| compound | symmetry | functional | result |
|---|---|---|---|
| rock-salt CaS | Fm-3m | LDA | cell volume V (8 atoms) 173.5 Å³; volume per atom 21.69 Å³ |
| mu-Ta₇Co₆ | - | PET-MAD-S 1.6 (machine-learned potential) | cell volume V (hexagonal axes, 39 atoms) 550.0 Å³ |